Computed values

compound, symmetry, case, theory, result
monoclinic C₈H₄Br₂O₂, C2/c, -, HSE06, computed least direct gap 4.69 eV; computed band gap with spin-orbit coupling 4.59 eV
rhombohedral Zn-Ga-Sn compound ZnGaSn₂, R3m, -, r2SCAN, resistivity times mean free path along worst axis 15.1 ×10⁻¹⁶ Ω m²
orthorhombic Ti₆Ge₅ (titanium germanide), Ibam, "(011) facet, top layer Ge, then Ge and Ti and, on the other side, top layer Ge, then Ti", r2SCAN, mean surface energy 1.69 J/m²; mean tensile surface stress averaged over directions 1.2 N/m
Ag2HfF6, C2/c, -, r2SCAN, nearest neighbours (Hf–F) 2.05 Å; nearest neighbours (Ag–F) 2.42 Å
hexagonal Sc₂ZrO (scandium zirconium oxide), P6₃/mmc, "(101̄0) facet, top layer Zr (out of Sc₂Zr), then 2 Sc (out of Sc₂Zr) and 2 O", r2SCAN, outer atoms move out from slab middle (Zr) -0.05 Å
Y3InTe6, Cmc21, "temperature: 900, bands: hse06, carriers: holes, doping: 19", r²SCAN's bands fitted to HSE06's (with spin-orbit coupling), "band gap of the bands used, in HSE06 with spin-orbit coupling 1.27 eV"
triclinic C₂₀H₁₈N₄O₁₂S₂, P1̄, -, r²SCAN+rVV10, electron effective mass 4.40 m_e
triclinic CuRb₄Ge₂O₇, P1̄, -, r²SCAN+U, Neel temperature 0.55 K; mean field temperature 2.2 K; Curie Weiss temperature -2.3 K; magnon bandwidth 1.2 meV; fastest magnon speed 1.3 km/s; slowest magnon speed 0.06 km/s
triclinic CuRbHF₆, P1, -, r2SCAN, nearest neighbours (H–F) 0.98 Å; nearest neighbours (Cu–F) 1.75 Å; nearest neighbours (Rb–F) 2.84 Å
rhombohedral Na₃Y₃NpTe₈ (sodium yttrium neptunium telluride), R3̄m, -, r²SCAN+rVV10, electron density of states mass 6.7 m_e; effective density of conduction states at 300 K 4.3e+20 per cm³; distance to the next conduction band of its spin 0.00 eV; distance to the conduction bottom of the other spin 0.91 eV; hole mass 0.76 m_e; hole density of states mass 1.0 m_e
WS₂/MoSTe van der Waals heterostructure, -, -, HSE06 with r²SCAN's spin-orbit shift, computed lower sheet's gap 1.49 eV; computed upper sheet's gap 2.04 eV
bixbyite indium oxide, -, C_O-Ti_In complex, r2SCAN, transition level above valence band (+2/+1) 1.66 eV